DFT results

r²SCAN run on orthorhombic HfScSi₂ (Amm2, No. 38) finished: minimum plasma frequency over all directions = 2.73 eV, maximum plasma frequency over all directions = 4.59 eV, unscreened plasma frequency along a = 4.59 eV, plasma energy along the b direction = 2.73 eV, ωp (E ∥ c) = 2.94 eV, rms group velocity of electrons at the Fermi energy = 4.74 10⁵ m/s